Computed values

r2SCAN meta-GGA predicts that the (0001) face of PbTi3 [P63/mmc, hexagonal] has a work function of 4.1 eV.